We ran r²SCAN with spin–orbit coupling on holes in the valence band of CuBiO3 (Pnma) (remark: The undoped crystal's own electrons and holes change the coefficient by 10 μV/K or more up to 10¹⁸ per cm³ at 600 K and up to 10²⁰ at 900 K, and the second set's often at heavier doping and lower temperature too. Those values, of which some even have their sign reversed, hang on the gap, and on giving electrons and holes the same relaxation time. r2SCAN usually makes a gap too narrow) and found that its largest ratio of power factor to scattering time at 300 K is 12 ×10¹⁰ W/(m K² s), its largest ratio of power factor to scattering time at 600 K is 26 ×10¹⁰ W/(m K² s) and its largest ratio of power factor to scattering time at 900 K is 34 ×10¹⁰ W/(m K² s).

When Pd3Cu2Au8 (P2/m) is calculated with r²SCAN, the ħω_p is 5.19 eV, the v_F,rms is 7.36 ×10⁵ m/s, the resistivity–mean free path product (ρλ) is 14.2 ×10⁻¹⁶ Ω m², the ħω_p,min is 4.82 eV, the maximum Drude plasma frequency is 5.57 eV and the ρλ along the most favorable axis is 12.9 ×10⁻¹⁶ Ω m².

We ran r²SCAN on Cs2PbHf2O6 (R3) and found that its V/N is 19.5 Å³ per atom.

We ran Meep, on r²SCAN+rVV10 with the gap of HSE06 on boron subarsenide (B6As) (R-3m) and found that its metalens zone efficiency at 633 nm is 74 %.

We ran r²SCAN+rVV10 on Sb5Se5S2 (C2/m) and found that its theoretical band gap with SOC is 0.00 eV.

We ran r²SCAN on Ti5RhPt4 (P4/mmm) and found that its enthalpy of formation is -0.94 eV/atom.

We ran HSE on Li5CrBr8 (Cmmm) and found that its size of the largest magnetic moment inside any chromium atomic sphere is 2.95 μB.

We ran r²SCAN on AlSrH4I (C2/m) and found that its nearest-neighbour Al–H distance is 1.60 Å, its nearest-neighbour Sr–H distance is 2.38 Å and its nearest-neighbour H–I distance is 3.35 Å.

When the (10-11) surface of Ba2Sr3InAl5 (P-6m2) (ending in half a plane of Sr over Al (out of BaAl) and Al) is calculated with r²SCAN, the vacuum work function is 2.48 eV.

When Sm4Si2O7S3 (I4_1/amd) is calculated with r²SCAN (remark: 4f levels left out), the hull distance is 0.0 meV/atom and the mass density is 5.88 g cm⁻³. Experiment gives it a density of 5.891 g/cm³ (single crystal, calculated from the X-ray cell).

We ran r²SCAN+rVV10 with HSE06 band edges on antifluorite Na2Te(110) on Ruddlesden-Popper Ba2ZrS4(001) and found that its ΔE_v (film relative to the substrate) is 0.42 eV and its ΔE_c (film relative to the substrate) is 1.77 eV.

When HgLa4Te3 (Cmmm) is calculated with r²SCAN with the coupling to phonons, the electronic heat capacity coefficient γ_el (r2SCAN functional) is 9.29 mJ/(mol K²).

When SnZnSe2 (P3m1) is calculated with rev-vdW-DF2 (remark: doubtful: the gap is so narrow that the bands may be inverted), the m_e* is 0.07 m0.

We ran r²SCAN on PZT 60/40 (Pb5Zr3Ti2O15) (Cmm2) and found that its nearest-neighbour Ti–O distance is 1.75 Å, its nearest-neighbour Zr–O distance is 1.97 Å and its nearest-neighbour Pb–O distance is 2.48 Å.

We ran r²SCAN+rVV10 on K2LiLuCl6 (Fm-3m) and found that its number of electrons in occupied 3p states per K atom is 6.0, its barycentre of the filled part of the K 3p band referenced to the valence band edge E_v is -11.70 eV, its number of electrons in occupied 5d states per Lu atom is 1.8, its number of electrons in occupied 4f states per Lu atom is 14, its barycentre of the filled part of the Lu 4f band referenced to the valence band edge E_v is -2.50 eV and its number of electrons in occupied 3p states per Cl atom is 5.6.

We ran r²SCAN on Au3Mg2Sc (P-3m1) and found that its density of states at the Fermi energy is 0.42 per eV per atom.

We ran r²SCAN on Al2AgLa (R-3m) and found that its ħω_p is 3.55 eV, its v_F,rms is 4.44 ×10⁵ m/s, its resistivity–mean free path product (ρλ) is 18.5 ×10⁻¹⁶ Ω m², its ħω_p,min is 3.02 eV, its maximum Drude plasma frequency is 3.79 eV and its ρλ along the most favorable axis is 16.8 ×10⁻¹⁶ Ω m².

We ran r²SCAN+rVV10 on a self-trapped hole (STH) in Sn5BF13 (P2_1/c) and found that its E_ST is 1.37 eV, its level energy relative to the VBM (E − E_VBM) is 3.00 eV, its distortion energy E_dist is 1.63 eV and its activation energy for hopping is 0.69 eV.

When SnZnCaSr (F-43m) is calculated with r²SCAN, the ħω_p is 0.53 eV, the v_F,rms is 3.04 ×10⁵ m/s and the resistivity–mean free path product (ρλ) is 604 ×10⁻¹⁶ Ω m².

When Bi3BaO4TeI (Pmn2_1) is calculated with r²SCAN, the V/N is 23.4 Å³ per atom.

We ran HSE on SrNa2O2 (P-3m1) and found that its theoretical minimum direct energy gap is 4.239 eV.

When the tetragonal Y2BiO2(001)/tetragonal YSi2(001) interface is calculated with r²SCAN+rVV10, the ideal work of separation (W_sep) is 2.33 J m-2, the minimum atom–atom distance between film and substrate is 3.03 Å and the contact potential is -0.65 eV.

When Re on top of AlGaSb2(001) is calculated with r²SCAN with HSE06 band edges (remark: this method failed a lab check: a barrier's change between two contacts on one III–V crystal; this method failed a lab check: a barrier's change between two nitrides or other such compounds on Si or Ge), the Schottky barrier to the conduction band is 0.50 eV and the Schottky barrier to the valence band is 0.35 eV.

We ran the Boltzmann equation for a metal (r²SCAN, scaled by Ziman's formula, with PBEsol's spin-orbit correction) on Ba2PdSn3 (P6/mmm) (spin-orbit: if heavy) and found that its phonon-limited resistivity at 77 K from the Ziman formula (r2SCAN, including any spin-orbit correction) is 24.11 μΩ·cm.

We ran HSE06 with spin–orbit coupling on n-type carriers in divanadium pentoxide (V2O5) (P2_1/c) and found that its peak thermoelectric power factor per relaxation time at 300 K for a thermopower magnitude of 100 μV/K or more is 11 ×10¹⁰ W/(m K² s).

When HfVS2Te2 (P-3m1) (on the lattice of HfSnS2Te2) is calculated with rVV10, the mean NN distance is 2.714 Å and the average V-site bond length (6 nearest neighbors) is 2.521 Å.

We ran r²SCAN+rVV10 on GaLa3O (Pm-3m) and found that its abs. cross section per particle volume (small sphere in water, 400–700 nm) is 22 μm²/μm³ and its abs. cross section per particle volume (small sphere in water, 700–1350 nm) is 4.8 μm²/μm³.

When Fe2Cs2P3O8F7 (Aea2) is calculated with r²SCAN+U, the hole effective mass along the b axis is 3.7 m0.

When Ta4TiB6 (Cmmm) is calculated with r²SCAN, the elastic shear modulus is 235 GPa and the modulus of elasticity is 556 GPa.

We ran r²SCAN+rVV10 on C12H16Cs2N12O16Zn (C2/m) and found that its hull distance is 4 meV/atom, its cohesive energy is 4.89 eV/atom and its mass density is 2.48 g cm⁻³.

We ran r²SCAN+rVV10 with HSE06 band edges on N at the Se position (N_Se) in AlAgSiSe4 (I-4) (remark: further charges may be stable) and found that its zero-phonon line energy E_ZPL for capture of an electron by the defect with charge 0 is 2.52 eV.

We ran HSE06 with spin–orbit coupling on n-type carriers in Ga4As3N (P-43m) and found that its Seebeck coefficient at 600 K and a carrier concentration of 1e+18 cm⁻³ is -15 μV K⁻¹, its Seebeck coefficient at 600 K and a carrier concentration of 1e+19 cm⁻³ is -39 μV K⁻¹ and its Seebeck coefficient at 600 K and a carrier concentration of 1e+20 cm⁻³ is -68 μV K⁻¹.